First-principles data

formula & symmetry & method & result & observed \\
\hline
rock-salt RbI & Fm-3m & r2SCAN+rVV10 & isochoric molar heat capacity at 50 K 38.0 J/(mol K); isochoric molar heat capacity at 100 K 46.4 J/(mol K); isochoric molar heat capacity at 200 K 49.0 J/(mol K); isochoric molar heat capacity at 298 K 49.4 J/(mol K); isochoric molar heat capacity at 600 K 49.8 J/(mol K); isochoric molar heat capacity at 1000 K 49.8 J/(mol K) & heat capacity 52.3 J/(mol K) (298 K) \\
Ti3Mg2 & R-3m & PBEsol+DMFT & linear specific heat coefficient γ 38.550 mJ/(mol K²) & - \\